First-principles data

PET-OMat-S+D3(BJ) (machine-learned potential) run on MoSTe [P63mc], sheet, 5 layers finished: cleavage energy Ecl = 0.66 J m-2
PBE+D3(BJ) run on orthorhombic ZrTiP2Cl2 [No. 25], two-dimensional structure, 1-layer finished: cleavage energy Ecl = 0.32 J m-2
PBE+D3(BJ) run on alpha-SnO [No. 129], two-dimensional structure, 4-layer stack finished: cleavage energy Ecl = 0.58 J m-2
MACE-MPA-0+D3(BJ) (machine-learned potential) run on bulk Janus 3R-MoSSe, two-dimensional structure, 2-layer stack finished: cleavage energy Ecl = 0.58 J m-2